First-principles data

r²SCAN+SOC gives tetragonal YRhSi (yttrium rhodium silicide) (P4/nmm) a unit-cell volume of 112.6 Å³ and a number of atoms in the cell of 6. DFT (r2SCAN) predicts that monoclinic Ca2Rh2As (calcium rhodium arsenide) (C2/c) has a unit cell volume (Z = 4) of 406.4 Å³ and a volume per atom of 20.32 Å³.